| crystal | symmetry | theory | result |
|---|---|---|---|
| Ca1 La2 Pd2 | P4/mbm | DFT (r2SCAN) | quadrupole coupling size (La) 31.4 MHz; highest NQR line (La) 6.47 MHz; field gradient Vzz (Pd) -3.21 ×10²¹ V/m²; field gradient's asymmetry (Pd) 0.94; quadrupole coupling size (Pd) 51.3 MHz; highest NQR line (Pd) 13.7 MHz |
| Ge3 Nb2 Ti3 | P6$_{3}$/mcm | DFT (r2SCAN) | quadrupole coupling size (Nb) 30.6 MHz; highest NQR line (Nb) 5.09 MHz; field gradient Vzz (Ge) 6.69 ×10²¹ V/m²; field gradient's asymmetry (Ge) 0.95; quadrupole coupling size (Ge) 31.7 MHz; highest NQR line (Ge) 4.88 MHz |
| Mn1 O4 Zn3 | I$\bar{4}$2m | r²SCAN+U | quadrupole coupling size (O) 1.46 MHz; highest NQR line (O) 0.436 MHz |
| La4 Mg1 Ru1 | F$\bar{4}$3m | DFT (r2SCAN) | quadrupole coupling size (Ru) 73.4 MHz; highest NQR line (Ru) 22.0 MHz |
| Ca1 Cr2 Hf1 O6 | R3 | r²SCAN+U | quadrupole coupling size (Hf) 1908 MHz; highest NQR line (Hf) 409 MHz |
| Y(SeO4)Cl | C2/m | DFT (r2SCAN) | quadrupole coupling size (Cl) 9.08 MHz; highest NQR line (Cl) 4.82 MHz |
| Hf3Zr2Bi2 | C2/m | DFT (r2SCAN) | quadrupole coupling size (Bi) 225 MHz; highest NQR line (Bi) 36.7 MHz |
| La1 Sc1 Zn10 | Pmmm | DFT (r2SCAN) | quadrupole coupling size (Sc) 7.85 MHz; highest NQR line (Sc) 1.65 MHz |
| Cr(NH3)F3 | Aem2 | r²SCAN+U+rVV10 | quadrupole coupling size (N) 2.06 MHz; highest NQR line (N) 1.55 MHz |
| HfNiGa4 | Cmcm | DFT (r2SCAN) | quadrupole coupling size (Ni) 6.48 MHz; highest NQR line (Ni) 3.25 MHz |
| Co1 La1 Mg1 | Cmcm | DFT (r2SCAN) | quadrupole coupling size (Mg) 3.05 MHz; highest NQR line (Mg) 0.912 MHz; field gradient Vzz (Co) -3.60 ×10²¹ V/m²; field gradient's asymmetry (Co) 0.46; quadrupole coupling size (Co) 36.6 MHz; highest NQR line (Co) 7.66 MHz |
| In3 Mg3 Rh2 Zn1 | P$\bar{6}$2m | DFT (r2SCAN) | quadrupole coupling size (In) 271 MHz; highest NQR line (In) 44.7 MHz |
| In1 Ir1 Sc1 | P$\bar{6}$2m | DFT (r2SCAN) | quadrupole coupling size (In) 187 MHz; highest NQR line (In) 30.1 MHz |
| Ge2 In3 Ni1 Y3 | P$\bar{6}$2m | DFT (r2SCAN) | quadrupole coupling size (Ge) 51.4 MHz; highest NQR line (Ge) 8.57 MHz |
| Fe6CoNi | R-3m | DFT (r2SCAN) | quadrupole coupling size (Ni) 0.970 MHz; highest NQR line (Ni) 0.485 MHz |
| Al1 La1 Mg1 | P$\bar{6}$2m | DFT (r2SCAN) | quadrupole coupling size (Mg) 1.57 MHz; highest NQR line (Mg) 0.457 MHz |
| C$_{7}$H$_{11}$NO$_{4}$S | P$\bar{1}$ | r²SCAN+rVV10 | quadrupole coupling size (S) 1.65 MHz; highest NQR line (S) 0.921 MHz |
| Br2 Cl2 Ta1 | Immm | r²SCAN+rVV10 | quadrupole coupling size (Cl) 10.2 MHz; highest NQR line (Cl) 5.13 MHz |
| BaCrSn2F8 | P-1 | r²SCAN+U+rVV10 | quadrupole coupling size (Cr) 11.6 MHz; highest NQR line (Cr) 6.38 MHz; field gradient Vzz (Sn) -14.1 ×10²¹ V/m²; field gradient's asymmetry (Sn) 0.40 |
| Cl1 In1 K6 S4 | P6$_{3}$mc | r²SCAN+rVV10 | quadrupole coupling size (Cl) 1.44 MHz; highest NQR line (Cl) 0.721 MHz |
| Br6 S1 Sr4 | P4$_{2}$/nmc | r²SCAN+rVV10 | quadrupole coupling size (S) 1.13 MHz; highest NQR line (S) 0.567 MHz |
| Cu1 Hf1 Pd1 Si2 | I$\bar{4}$m2 | DFT (r2SCAN) | quadrupole coupling size (Cu) 8.72 MHz; highest NQR line (Cu) 4.36 MHz; field gradient Vzz (Si) 0.49 ×10²¹ V/m²; field gradient's asymmetry (Si) 1 |
| Co3 Ge1 U2 | P6$_{3}$/mmc | DFT (r2SCAN) | quadrupole coupling size (Ge) 7.70 MHz; highest NQR line (Ge) 1.28 MHz |
| Ni2 Th1 Zn1 | R$\bar{3}$m | DFT (r2SCAN) | quadrupole coupling size (Ni) 18.8 MHz; highest NQR line (Ni) 9.40 MHz; field gradient Vzz (Zn) 9.13 ×10²¹ V/m²; field gradient's asymmetry (Zn) 0.00; quadrupole coupling size (Zn) 26.9 MHz; highest NQR line (Zn) 8.08 MHz |